compound & symmetry & theory & ΔE vs. P2/c order [meV per atom] \\
\hline
In$_4$HgTe$_3$ & Fmmm, #69 & PET-OMat-S (machine-learned potential) & 32.68 \\